{"formula": "ZrFePt2", "sg": "No. 139", "xc": "r2SCAN meta-GGA", "calculated band gap with spin-orbit coupling [eV]": 0.00}
{"formula": "RhIrPt6", "sg": "No. 12", "xc": "r2SCAN meta-GGA", "calculated band gap with spin-orbit coupling [eV]": 0.00}